First-principles data

| Compound | Symmetry | Method | Result |
|---|---|---|---|
| CuMoF6 | R-3 | CHGNet 0.3.0 (machine-learned potential) | unit-cell volume (hexagonal axes) 329.7 Å³; number of atoms in the cell 24 |
| Cs2MnF6 | Fm-3m | r2SCAN+U+rVV10 | unit-cell volume (Z = 4) 685.8 Å³ |